* NaLiTaNbS6 (R3): PET-OMat-S (machine-learned potential) volume of the conventional unit cell (hexagonal axes) 632.5 Å³, number of atoms in the cell 30
* Ca2Ge7O16 (No. 117): r2SCANh volume of the conventional unit cell (Z = 2) 597.0 Å³
* KNaSiAs2 (C2): PET-OMAD-S (machine-learned potential) volume of the conventional unit cell (20 atoms) 533.8 Å³
* MgZnNBr (No. 51): r2SCAN meta-GGA volume of the conventional unit cell (Z = 2) 150.6 Å³
* Mn2CrCl6 (No. 58): r2SCAN+U volume of the conventional unit cell 412.6 Å³, number of atoms in the cell 18, volume per atom 22.92 Å³
* LiLa2AuO2Te2 (No. 115): MACE-MPA-0 (machine-learned potential) volume of the conventional unit cell 174.5 Å³, number of formula units Z 1
* CdPd3S4 (No. 223): r2SCAN meta-GGA volume of the conventional unit cell (16 atoms) 291.8 Å³
* BaAg2ZnSn (No. 44): GGA-PBEsol volume of the conventional unit cell 239.5 Å³, number of atoms in the cell 10, volume per atom 23.95 Å³